Computed values

* MnGaSi [I4/mmm], +2% biaxial strain in the (001) plane, other dimensions held: WC DOS within ~0.2 eV of E<sub>F</sub> 0.581 states/eV per atom
* L12 CuAu<sub>3</sub>: mBEEF (remark: doubtful: the k-mesh, or the interpolation on it, may be too coarse) DOS within ~0.2 eV of E<sub>F</sub> 0.309 states/eV per atom, mean Fermi velocity ⟨v<sub>F</sub>⟩ 8.304 10⁵ m/s
* AlCoRhZr [F-43m, no. 216]: hybrid DFT (HSE06) (remark: not the ground state) DOS within ~0.2 eV of E<sub>F</sub> 0.263 states/eV per atom, electron spin polarization in an energy window around E<sub>F</sub> 99.99 %, shear modulus (VRH average) 80.59 GPa, Young's modulus (Voigt–Reuss–Hill average) 207.9 GPa, C11 249.7 GPa, C12 122.3 GPa
* manganese monoboride [I4<sub>1</sub>/amd, no. 141]: DFT (r2SCAN) DOS within ~0.2 eV of E<sub>F</sub> 0.292 states/eV per atom, electron spin polarization in an energy window around E<sub>F</sub> -3.33 %, shear modulus (VRH average) 199.4 GPa, Young's modulus (Voigt–Reuss–Hill average) 472.4 GPa, C11 466.9 GPa, C12 144.9 GPa